First-principles data

At the r²SCAN level, Zr3Ir2Zn3 (P-62m) shows a mean Bader charge (Zr) of 1.62 e, a mean Bader charge (Ir) of -1.91 e and a mean Bader charge (Zn) of -0.34 e.
According to r2SCAN+rVV10 with HSE06 band edges, the point defect Vac_{Se} in KAuSe (Cmcm) (in the growth regime where the defect forms most readily) (remark: further charges may be stable) has a formation energy with Fermi level in mid gap of 1.66 eV.
At the BLYP level, the (010) surface of Cs2PdAuO4 (Amm2) (10.4 Å film) shows a density of states within about 0.2 eV of the Fermi level of 0.750 states/eV per atom.
At the r²SCAN level, CaMg6Ni6 (Immm) shows an absorption of a small sphere in water (400 to 700 nm) of 19 μm²/μm³ and an absorption of a small sphere in water (700 to 1350 nm) of 5.4 μm²/μm³.
According to r²SCAN, La6CoRh2Pd (R3) has a nearest neighbours (La–Co) of 2.76 Å, a nearest neighbours (La–Rh) of 2.87 Å and a nearest neighbours (La–Pd) of 2.98 Å.
At the r²SCAN level, Zn4Ga7Al (P-3m1) shows a colour CIELAB (L*) of 93, a colour CIELAB (a*) of -1, a colour CIELAB (b*) of -3 and a colour CIELAB (C*) of 3.
According to r2SCAN+rVV10, La2SbTe (R-3m) has a shear modulus of 31.6 GPa, a Young's modulus of 80.4 GPa, a Poisson ratio of 0.27, a density of 6.38 g/cm³, a hydrostatic bulk modulus of 58.7 GPa and a universal anisotropy index of 2.3.
According to HSE06, Rb2(OH)I (P2_1/m) has a theoretical band gap of 4.6 eV.
At the r2SCAN+rVV10 level, Mg2(SO4)S (P21/c) shows a density of 2.62 g/cm³, an energy above competing phases of 103 meV/atom and a cohesive energy of 4.64 eV/atom.
According to r²SCAN, Sr3Al2Ge2 (Immm) has a resistivity times mean free path along worst axis of 462 ×10⁻¹⁶ Ω m².
At the r2SCAN+U level, FeSn(BO3)2 (P-1) (temp. 600 K) shows a median free path (heat carriers) of 20 nm, a median speed (heat carriers) of 3.6 km/s and a median lifetime (heat carriers) of 5.1 ps.
At the r²SCAN level, W3Rh5 (Amm2) shows a resistivity times mean free path along worst axis of 12.0 ×10⁻¹⁶ Ω m².
According to vdW-DF-C09, a (110) slab of VAgAl2 (P4/mmm) (9.7 Å thick layer) has a density of states within about 0.2 eV of the Fermi level of 0.423 states/eV per atom.
According to PBEsol, aluminum monoxycarbide (R-3m) (P = 6 GPa) (remark: doubtful) has a lattice thermal conductivity along the c axis at 300 K of 19.13 W/(m K).
At the HSE06 level, the point defect C_{N} in sinoite (disilicon dinitride oxide) (remark: shallow levels aren't counted) shows a highest stable charge of 1 e and a lowest stable charge of -1 e.
According to r²SCAN, Na6Ta3Cl13 (Fm-3m) has a net moment of 0.0 μB/atom.
At the GW (G0W0 from r2SCAN) level, MgZnPtO4 (Imma) shows a theoretical least direct gap of 3.02 eV, a quasiparticle weight at valence top of 0.76, a quasiparticle weight at conduction bottom of 0.80, a theoretical band gap with spin-orbit coupling of 3.08 eV and a theoretical least direct gap with spin-orbit coupling of 3.08 eV.
According to PBEsol, A-type Y2O3 (P-3m1) (+0.75% uniaxial strain along [1-100]) has a lowest optical phonon at the zone centre (negative if imaginary) of 139.9 cm⁻¹, a mean lattice thermal conductivity at 300 K of 5.779 W/(m K), a lattice thermal conductivity across the c axis at 300 K of 5.776 W/(m K), a lattice thermal conductivity along the c axis at 300 K of 5.784 W/(m K) and a mean lattice thermal conductivity at 300 K with a single isotope of each element of 5.781 W/(m K). When unstrained Y2O3 (bixbyite, Ia-3) is measured, the thermal conductivity is 13 W/(m K) (300 K). When unstrained Y2O3 (cubic, Ia-3) is measured, the thermal conductivity is 14 W/(m K) (polycrystal, 300 K).
At the r²SCAN level, RhPd2Bi4 (C2/m) shows a field gradient Vzz (Rh) of 1.70 ×10²¹ V/m², a field gradient's asymmetry (Rh) of 0.75, a field gradient Vzz (Pd) of -3.73 ×10²¹ V/m², a field gradient's asymmetry (Pd) of 0.32, a quadrupole coupling size (Pd) of 59.5 MHz and a highest NQR line (Pd) of 17.5 MHz.
According to r2SCAN+U, Ca2RhPuO6 (P2_1/c) has an electrons per atom (filled shells, O 2p) of 4.9 and a band centre from the valence band top (filled shells, O 2p) of -3.57 eV.
At the r2SCAN with HSE06 band edges level, the point defect Vac_{N} in Ba3P6O6N8 (P-3) (6g (0.02, 0.33, 0.4)) (remark: further charges may be stable) shows a transition level above valence band (-2/-3) of 5.08 eV and a transition level below conduction band (-2/-3) of 0.95 eV.
At the PBEsol level, Sn substituting for Al in purple plague (AuAl2) (Fm-3m) (1 in 16) shows a substitution energy of 0.7 eV.
According to r²SCAN, Pt8Al (I4/mmm) has a lattice constant a of 8.323 Å, a lattice constant c of 3.914 Å, a density of 19.45 g/cm³, a mean distance to the nearest neighbour of 2.721 Å, a shortest distance from Pt to its first shell of neighbours of 2.703 Å and a longest distance from Pt to its first shell of neighbours of 2.851 Å.
At the HSE06 + SOC level, free carriers (electrons) in Sr4MgSi2N6 (Fddd) shows a highest power factor over relaxation time (300 K) of 4.7 ×10¹⁰ W/(m K² s), a highest power factor over relaxation time (600 K) of 9.8 ×10¹⁰ W/(m K² s) and a highest power factor over relaxation time (900 K) of 15 ×10¹⁰ W/(m K² s).
At the r²SCAN level, a (105) slab of Nb5SiB2 (I4/mcm) shows a surface energy of 3.0 J/m2.
According to HSE06 + SOC, hole transport in YScN2 (P4/mmm) has a Seebeck coefficient at 600 K (doping 1e+18 per cm³) of 595 μV/K, a Seebeck coefficient at 600 K (doping 1e+19 per cm³) of 398 μV/K, a Seebeck coefficient at 600 K (doping 1e+20 per cm³) of 215 μV/K and a Seebeck coefficient at 600 K (doping 1e+21 per cm³) of 80 μV/K.
According to PBEsol, Fe2Co4Pd (R3m) has a net moment of 1.7 μB/atom.
At the r²SCAN level, Mo5Al2C2N (R-3m) (P = 15 GPa) shows a theoretical band gap of 0.0 eV.
At the r2SCAN with HSE06's shift level, amorphous Zn71Hf29 oxide (remark: a learned potential made the glass) shows a refractive index at 633 nm of 2.015.
According to r²SCAN, NdPt2Ge2 (I4/mmm) has a density of 11.8 g/cm³.
At the r²SCAN level, Gd3Pb7 (Cmmm) shows a volume of 29 Å³/atom.
According to r2SCAN+rVV10, a neutral Ti-on-Zn antisite in Zn2TiO4 (Fd-3m) (28-atom cell, from the pure elements) has a defect formation energy of -1.7 eV.